Computed values

- alpha-AlF3 (space group R-3c, #167): diffusion Monte Carlo on cohesion (with LDA's fixed nodes) DMC cohesive energy 5.47 eV/atom [experiment: cohesive energy = 5.35 eV per atom (heats of formation)]